* SnGe<sub>3</sub> in Cm, #8: HISS+SOC volume of the conventional unit cell 202.5 Å³, number of formula units Z 2
* Ni<sub>6</sub>ZrHf<sub>2</sub>Mg<sub>3</sub> in Immm, #71: HISS volume of the conventional unit cell 352.8 Å³, number of formula units Z 2, volume per atom 14.70 Å³
* IrLa<sub>2</sub>Ba in R-3m, #166: r²SCAN volume of the conventional unit cell (hexagonal axes) 497.3 Å³, number of atoms in the cell 12
* Nb5W in Cmmm: GGA-PBEsol volume of the conventional unit cell (Z = 2) 205.7 Å³, volume per atom 17.14 Å³
* CHN in I4mm, #107: PET-MAD-S 1.6+D3(BJ) (machine-learned potential) volume of the conventional unit cell 81.14 Å³, number of atoms in the cell 6, volume per atom 13.52 Å³
* NiTi<sub>3</sub>Si<sub>8</sub> in Pm-3m, #221: GGA-PBEsol volume of the conventional unit cell (12 atoms) 193.8 Å³
* Ir<sub>5</sub>MnTi<sub>6</sub> in Cmmm, #65: r²SCAN volume of the conventional unit cell 350.2 Å³, number of formula units Z 2
* BeSb<sub>2</sub> in I4<sub>1</sub>/amd, #141: r²SCAN volume of the conventional unit cell (12 atoms) 313.4 Å³, volume per atom 26.12 Å³